monoclinic Zn$_3$BiI$_3$ (Pm, monoclinic) by PET-OMAD-S (machine-learned potential) → lowest optical phonon at the zone centre (negative if imaginary) 24.70 cm⁻¹
Cs3RbCu2P2 (Pm), -1.2% biaxial strain in the (100) plane by GGA-PBEsol → lowest optical phonon at the zone centre (negative if imaginary) 40.23 cm⁻¹
monoclinic SnGeSi$_2$O$_8$ (P2/m, monoclinic) by PET-OMAD-S+D3(BJ) (machine-learned potential) → lowest optical phonon at the zone centre (negative if imaginary) 146.2 cm⁻¹, mean lattice thermal conductivity at 300 K 33.76 W/(m K), mean lattice thermal conductivity at 300 K with a single isotope of each element 35.05 W/(m K)
rhombohedral VFe$_4$AlSi$_2$ (R-3m, rhombohedral), -1.5% biaxial strain in the (10-10) plane by HSE → lowest optical phonon at the zone centre (negative if imaginary) 230.4 cm⁻¹
YRu2SiP (I4mm), on the lattice of YFe2SiP by GGA-PBEsol → lowest optical phonon at the zone centre (negative if imaginary) 181.2 cm⁻¹
orthorhombic Ta$_3$V$_2$W (Cmmm, orthorhombic) by PET-MAD-S 1.6 (machine-learned potential) → lowest optical phonon at the zone centre (negative if imaginary) 88.85 cm⁻¹
tetragonal Pt$_4$Pb (I4/m, tetragonal) by HSE12s → lowest optical phonon at the zone centre (negative if imaginary) 81.69 cm⁻¹
hexagonal VCrIr$_3$Mn$_3$ (P-6m2, hexagonal), +2% uniaxial strain along [11-20], other dimensions held by GGA-PBEsol (remark: doubtful: the cells may be in different spin or electronic states, so their differences needn't come from the stated change) → lowest optical phonon at the zone centre (negative if imaginary) 93.21 cm⁻¹
trigonal MgCdS$_2$ (P3m1, trigonal), -2% uniaxial strain along [1-100] by GGA-PBEsol → lowest optical phonon at the zone centre (negative if imaginary) 58.37 cm⁻¹
SrRuNiSi2 (I-4m2) by GGA-PBEsol → lowest optical phonon at the zone centre (negative if imaginary) 150.0 cm⁻¹, resistivity from phonons at 300 K (in the basal plane) 22.17 μΩ cm, resistivity from phonons at 300 K (along c) 16.39 μΩ cm, electron-phonon coupling constant λ 0.274, electrons' mean free path at 300 K 9.596 nm
tetragonal Y$_2$LuFeO (P4/mmm, tetragonal), at 15 GPa by GGA-PBEsol → lowest optical phonon at the zone centre (negative if imaginary) 80.07 cm⁻¹
tetragonal ScZr$_2$HgN (P4/mmm, tetragonal) by HSE → lowest optical phonon at the zone centre (negative if imaginary) 105.6 cm⁻¹
AuCN (P6mm) by HSE06+D3 → lowest optical phonon at the zone centre (negative if imaginary) 232.8 cm⁻¹
wurtzite cadmium monoxide (P6$_3$mc, hexagonal), -1% uniaxial strain along [1-100] by MACE-MPA-0 (machine-learned potential) → lowest optical phonon at the zone centre (negative if imaginary) 53.40 cm⁻¹
rhombohedral CdHgSeTe (R3m, rhombohedral) by r²SCAN → lowest optical phonon at the zone centre (negative if imaginary) 19.48 cm⁻¹
hexagonal LiBaBi (P-6m2, hexagonal) by AM05 → lowest optical phonon at the zone centre (negative if imaginary) 58.37 cm⁻¹